DFT results

Q: What does HSE06 give for AcO8RbS2 (#2)?
A: The calculated energy band gap is 7.77 eV.

Q: What does HSE06 give for Sc4O4SeS2 (Amm2)?
A: The calculated energy band gap is 2.20 eV.

Q: What does HSE06 give for rubidium scandium bromide (RbScBr3) (#194)?
A: The calculated energy band gap is 1.25 eV.

Q: What does GW (G₀W₀@r2SCAN) give for Ga2O7SiSr2 (#4)?
A: The calculated energy band gap is 6.36 eV.

Task: estimate the HSE06 result for sodium thallium manganese oxide (Na2Tl2MnO6) (#12).
Answer: calculated energy band gap 2.45 eV

Q: What does HISS give for Pb3S3TeZn (#6)?
A: The calculated energy band gap is 1.91 eV.

Task: estimate the r2SCAN+D3(BJ) result for cadmium germanium nitride (CdGeN2) (#122).
Answer: calculated energy band gap 1.22 eV

Q: What does HSE06 give for nickel iridium selenide (NiIr2Se4) (#12) (-2.4% [001] uniaxial strain)?
A: The calculated energy band gap is 0.00 eV.